First-principles data

DFT (r2SCAN) predicts that PdAuIn₂ (#164) has a real part of the dielectric function at 633 nm of -13 and an imaginary part of the dielectric constant at a wavelength of 633 nm of 9.9.
DFT (r2SCAN) predicts that LuWO4Cl (P-1) has an elastic constant C45 of 6.8 GPa, an elastic constant C46 of 2.6 GPa and an elastic constant C56 of -9.0 GPa.
MS2 gives CaZn₂ (#74) a B0 of 51 GPa.
DFT (r2SCAN) gives Sr4Zn2Ta2O11 (Cm) a total magnetic moment per atom of 0.00 Bohr magnetons per atom.
DFT (r2SCAN) predicts that In₇Ga₃Sn₂ (#10) has an interband ε2 at 3 eV of 9.4 and an interband ε2 at 5 eV of 2.1.
r²SCAN+rVV10 gives CaGeN₂ (001)/Si (100) a smallest cross-interface atomic separation of 1.71 Å.
r²SCAN with HSE06 band edges gives manganese replacing yttrium in scheelite-type YVO4 (I4_1/a, #88) a (+/4+) transition level below the conduction band of 3.80 eV, a (0/+) donor level above the valence band of 1.39 eV, a (0/+) donor level below the conduction band of 3.01 eV, a (-/0) acceptor level above the valence band of 1.88 eV and a (-/0) acceptor level below the conduction band of 2.52 eV.
r²SCAN+U+rVV10 shifted to the HSE06 gap gives Rb2MoOBr5 (I4mm) a n⊥c (λ = 589 nm) of 2.05 and a refractive index nc at 589 nm of 2.04.